Calculations on TaWFe4 in No. 216 with r²SCAN yield an ε_2^inter(3 eV) of 16 and an ε_2^inter(5 eV) of 10.

With r²SCAN+rVV10, we obtain for HfTaTe4 in No. 10 an ε_2^inter(3 eV) of 5.6 and an ε_2^inter(5 eV) of 9.8.

With r²SCAN+rVV10, we obtain for La3CTe2 in C2/c an ε_2^inter(0.5 eV) of 11, an ε_2^inter(0.75 eV) of 2.1, an ε_2^inter(1 eV) of 1.4, an ε_2^inter(1.25 eV) of 1.6, an ε_2^inter(1.5 eV) of 2.7 and an ε_2^inter(2 eV) of 7.5.

With r²SCAN, we obtain for Li2PdIn in F-43m an ε_2^inter(0.5 eV) of 45, an ε_2^inter(0.75 eV) of 35, an ε_2^inter(1 eV) of 22, an ε_2^inter(1.25 eV) of 9.2, an ε_2^inter(1.5 eV) of 4.4 and an ε_2^inter(2 eV) of 2.6.

With r²SCAN, we obtain for Zr2Ni12P7 in No. 174 an ε_2^inter(0.5 eV) of 99, an ε_2^inter(0.75 eV) of 52, an ε_2^inter(1 eV) of 37, an ε_2^inter(1.25 eV) of 32, an ε_2^inter(1.5 eV) of 23 and an ε_2^inter(2 eV) of 15.

Calculations on Hf4AuSiC2 in P-6m2 with r²SCAN yield an ε_2^inter(0.5 eV) of 48, an ε_2^inter(0.75 eV) of 51, an ε_2^inter(1 eV) of 47, an ε_2^inter(1.25 eV) of 32, an ε_2^inter(1.5 eV) of 17 and an ε_2^inter(2 eV) of 13.

With r²SCAN, we obtain for Pd4Cu3Ge2 in No. 12 an ε_2^inter(0.5 eV) of 56, an ε_2^inter(0.75 eV) of 46, an ε_2^inter(1 eV) of 30, an ε_2^inter(1.25 eV) of 20, an ε_2^inter(1.5 eV) of 16 and an ε_2^inter(2 eV) of 9.9.

With r²SCAN, we obtain for LaIn3 in No. 194 an ε_2^inter(3 eV) of 7.8 and an ε_2^inter(5 eV) of 6.9.

With r²SCAN, we obtain for AcPdSi3 in No. 107 an ε_2^inter(3 eV) of 22 and an ε_2^inter(5 eV) of 7.8.

Calculations on Ba2PtAuZn in No. 11 with r²SCAN yield an ε_2^inter(3 eV) of 7.8 and an ε_2^inter(5 eV) of 4.8.

Calculations on BaNiZn3 in No. 221 with r²SCAN yield an ε_2^inter(3 eV) of 11 and an ε_2^inter(5 eV) of 7.1.

Calculations on Pd8In2Se in No. 71 with r²SCAN yield an ε_2^inter(3 eV) of 10 and an ε_2^inter(5 eV) of 5.6.

Calculations on Ti2Rh2Zn in Immm with r²SCAN yield an ε_2^inter(0.5 eV) of 54, an ε_2^inter(0.75 eV) of 50, an ε_2^inter(1 eV) of 39, an ε_2^inter(1.25 eV) of 26, an ε_2^inter(1.5 eV) of 23 and an ε_2^inter(2 eV) of 19.

With r²SCAN, we obtain for Nb5Rh4Pt in No. 123 an ε_2^inter(3 eV) of 19 and an ε_2^inter(5 eV) of 15.

With r²SCAN, we obtain for ThRu2SiC in No. 63 an ε_2^inter(0.5 eV) of 46, an ε_2^inter(0.75 eV) of 38, an ε_2^inter(1 eV) of 32, an ε_2^inter(1.25 eV) of 27, an ε_2^inter(1.5 eV) of 22 and an ε_2^inter(2 eV) of 19.

Calculations on Co2HfIn in No. 225 with r²SCAN yield an ε_2^inter(0.5 eV) of 20, an ε_2^inter(0.75 eV) of 18, an ε_2^inter(1 eV) of 19, an ε_2^inter(1.25 eV) of 17, an ε_2^inter(1.5 eV) of 15 and an ε_2^inter(2 eV) of 17.

With r²SCAN, we obtain for NbRh2 in No. 65 an ε_2^inter(0.5 eV) of 59, an ε_2^inter(0.75 eV) of 54, an ε_2^inter(1 eV) of 44, an ε_2^inter(1.25 eV) of 43, an ε_2^inter(1.5 eV) of 49 and an ε_2^inter(2 eV) of 42.

Calculations on PdPtZn4 in No. 12 with r²SCAN yield an ε_2^inter(3 eV) of 9.4 and an ε_2^inter(5 eV) of 6.7.

Calculations on TaRu2 in No. 65 with r²SCAN yield an ε_2^inter(0.5 eV) of 89, an ε_2^inter(0.75 eV) of 43, an ε_2^inter(1 eV) of 33, an ε_2^inter(1.25 eV) of 30, an ε_2^inter(1.5 eV) of 28 and an ε_2^inter(2 eV) of 28.

With r²SCAN, we obtain for alpha-Ta5Si3 an ε_2^inter(0.5 eV) of 67, an ε_2^inter(0.75 eV) of 46, an ε_2^inter(1 eV) of 35, an ε_2^inter(1.25 eV) of 32, an ε_2^inter(1.5 eV) of 25 and an ε_2^inter(2 eV) of 20.

Calculations on Ca3Au8Al3 in C2/m with r²SCAN yield an ε_2^inter(3 eV) of 6.1 and an ε_2^inter(5 eV) of 5.6.

Calculations on NpSiH in Cmcm with r²SCAN yield an ε_2^inter(3 eV) of 14 and an ε_2^inter(5 eV) of 8.2.

Calculations on La2Cu4AgGe3 in P-4m2 with r²SCAN yield an ε_2^inter(0.5 eV) of 47, an ε_2^inter(0.75 eV) of 38, an ε_2^inter(1 eV) of 33, an ε_2^inter(1.25 eV) of 24, an ε_2^inter(1.5 eV) of 22 and an ε_2^inter(2 eV) of 14.

With r²SCAN, we obtain for VNiB in No. 63 an ε_2^inter(3 eV) of 19 and an ε_2^inter(5 eV) of 8.8.